## MnSiN2 (space group Pna21)
r2SCAN meta-GGA results
volume of the conventional unit cell (16 atoms): 171.2 Å³